DFT results

HfSnS4 [P2/m] / rVV10 / unit cell volume (6 atoms): 140.1 Å³
rhombohedral Li₂PdPt [No. 160] / r2SCAN / unit cell volume (hexagonal axes, Z = 3): 163.7 Å³
BaHgTe2 [R-3m] / revPBE / unit cell volume (hexagonal axes): 445.8 Å³ / number of atoms in the cell: 12
hexagonal Ba₂Ag₂SnAs [No. 187] / PBEsol / unit cell volume (Z = 1): 174.9 Å³
hexagonal SrIrO₃ [No. 186] / rVV10 / unit cell volume (10 atoms): 144.0 Å³
tetragonal ZrPd₂In [No. 123] / r2SCAN / unit cell volume: 73.78 Å³ / number of formula units Z: 1
rhombohedral Mn₅Fe₂H₁₃ [No. 160] / r2SCAN / unit cell volume (hexagonal axes): 444.0 Å³ / number of formula units Z: 3
triclinic cesium tetratellurite [No. 1] / r2SCAN / unit cell volume: 304.1 Å³ / number of formula units Z: 1 / volume per atom: 20.27 Å³
rock-salt titanium(IV) carbide [No. 225] / GFN1-xTB (tight binding) / unit cell volume (8 atoms): 78.39 Å³
orthorhombic ZrSn₃O₈ [No. 71] / LDA / unit cell volume (Z = 2): 286.2 Å³ / volume per atom: 11.92 Å³
trigonal InGaAl₂Sb₄ [No. 156] / PBEsol / unit cell volume: 242.5 Å³ / number of atoms in the cell: 8
monoclinic Rb₂LaBiSe₄ [No. 10] / PET-MAD-S 1.6 (machine-learned potential) / unit cell volume (8 atoms): 266.0 Å³
tetragonal silver thioaluminate [No. 115] / r²SCAN+SOC / unit cell volume: 84.71 Å³ / number of atoms in the cell: 4
tetragonal Pt₂CdGa [No. 123] / PBEsol / unit cell volume (4 atoms): 62.34 Å³ / volume per atom: 15.59 Å³
orthorhombic Ti₃NbC₂N₂ [No. 25] / rVV10 / unit cell volume (Z = 1): 86.78 Å³ / volume per atom: 10.85 Å³
half-Heusler yttrium palladium bismuthide / r2SCAN / unit cell volume (Z = 4): 299.5 Å³